| crystal | space group | theory | result |
|---|---|---|---|
| Pu2Rb5F12 | C2/m, monoclinic | r2SCAN meta-GGA | Pu atomic magnetic moment μ(Pu) 3.99 Bohr magnetons |
| Rb3UPu2Te6 | C2/m | r2SCAN+rVV10 | U atomic magnetic moment μ(U) 2.73 Bohr magnetons; Pu atomic magnetic moment μ(Pu) 5.03 Bohr magnetons |
| Mn3KCs4Br12 | Im-3m, cubic | r2SCAN+U+rVV10 | Mn atomic magnetic moment μ(Mn) 4.35 Bohr magnetons |
| FrReCl6 | C2/c | r2SCAN+rVV10 | Re atomic magnetic moment μ(Re) 1.21 Bohr magnetons |
| Gd[B(OH)4](SO4)·2H2O | P21/m, monoclinic | r2SCAN+rVV10 | Gd atomic magnetic moment μ(Gd) 6.89 Bohr magnetons |
| CrZrSe3 | R-3 | r2SCAN meta-GGA | Cr atomic magnetic moment μ(Cr) 3.33 Bohr magnetons; Zr atomic magnetic moment μ(Zr) 0.30 Bohr magnetons; Se atomic magnetic moment μ(Se) -0.07 Bohr magnetons |
| A15 AuNb3 | - | r2SCAN meta-GGA | Nb atomic magnetic moment μ(Nb) 0.14 Bohr magnetons; Au atomic magnetic moment μ(Au) 0.04 Bohr magnetons |
| MgLa2 | I4/mmm, tetragonal | r2SCAN meta-GGA | Mg atomic magnetic moment μ(Mg) -0.07 Bohr magnetons; La atomic magnetic moment μ(La) 0.21 Bohr magnetons |
| RhAgF6 | Fm-3m, cubic | r2SCAN meta-GGA | Ag atomic magnetic moment μ(Ag) 0.08 Bohr magnetons; Rh atomic magnetic moment μ(Rh) 1.02 Bohr magnetons; F atomic magnetic moment μ(F) 0.10 Bohr magnetons |
| CaYGaGe | Amm2 | r2SCAN meta-GGA | Y atomic magnetic moment μ(Y) 0.06 Bohr magnetons |
| Co2Ni3Pt3 | Pmmm | r2SCAN meta-GGA | Co atomic magnetic moment μ(Co) 2.16 Bohr magnetons |
| Yb2CoS2O14Te2 | P-1, triclinic | r2SCAN+U | Yb atomic magnetic moment μ(Yb) -0.93 Bohr magnetons; Co atomic magnetic moment μ(Co) 2.60 Bohr magnetons |
| Ni2RhGa | I-4m2 | r2SCAN meta-GGA | Rh atomic magnetic moment μ(Rh) 0.38 Bohr magnetons |
| CrMnNa2Te4 | P2/m, monoclinic | r2SCAN+rVV10 | Mn atomic magnetic moment μ(Mn) 4.15 Bohr magnetons; Cr atomic magnetic moment μ(Cr) 3.18 Bohr magnetons |
| Np2Be4AlSi3 | P-4m2 | r2SCAN meta-GGA | Np atomic magnetic moment μ(Np) 3.62 Bohr magnetons |
| Ni5Co4 | I4/mmm, tetragonal | r2SCAN meta-GGA | Co atomic magnetic moment μ(Co) 1.98 Bohr magnetons |
| NpInFeO6 | P42nm, tetragonal | r2SCAN+U | Fe atomic magnetic moment μ(Fe) 4.01 Bohr magnetons; Np atomic magnetic moment μ(Np) 1.17 Bohr magnetons |
| RhCr2V3 | P4/mmm, tetragonal | r2SCAN meta-GGA | Cr atomic magnetic moment μ(Cr) -1.59 Bohr magnetons |
| Cu5Pd2Fe | Pbam, orthorhombic | r2SCAN meta-GGA | Fe atomic magnetic moment μ(Fe) 3.36 Bohr magnetons; Pd atomic magnetic moment μ(Pd) 0.16 Bohr magnetons |
| CaBiCrO5 | Pbca | r2SCAN+U | Cr atomic magnetic moment μ(Cr) 0.78 Bohr magnetons |
| LiBaRu2O8 | C2/m | r2SCAN meta-GGA | Ru atomic magnetic moment μ(Ru) 0.58 Bohr magnetons |
| EuGeSbO6 | P312 | r2SCAN meta-GGA | Eu atomic magnetic moment μ(Eu) 5.97 Bohr magnetons |
| Tl3Ce2NpS6 | C2/m | r2SCAN+rVV10 | Ce atomic magnetic moment μ(Ce) 1.01 Bohr magnetons; Np atomic magnetic moment μ(Np) 3.59 Bohr magnetons |
| NiCoFeO4 | Imma | r2SCAN+U | Ni atomic magnetic moment μ(Ni) -1.61 Bohr magnetons; Co atomic magnetic moment μ(Co) 0.12 Bohr magnetons; Fe atomic magnetic moment μ(Fe) 3.71 Bohr magnetons |